According to r2SCAN, trigonal PdK2F6 in P-3m1 has a Raman shift of the strongest line of 567 cm⁻¹, a percent area of the most intense Raman band of 41, an absolute Raman scattering efficiency of the strongest line of 200 ×10⁻⁹ per cm per sr, a Raman efficiency summed over all modes of 480 ×10⁻⁹ per cm per sr and an orientationally averaged clamped-ion permittivity of 2.45.
At the r2SCAN level, orthorhombic BaBF5 in Pmn2_1 shows a Raman shift of the strongest line of 787 cm⁻¹, a percent area of the most intense Raman band of 20, an absolute Raman scattering efficiency of the strongest line of 9.8 ×10⁻⁹ per cm per sr, a Raman efficiency summed over all modes of 50 ×10⁻⁹ per cm per sr and an orientationally averaged clamped-ion permittivity of 2.14.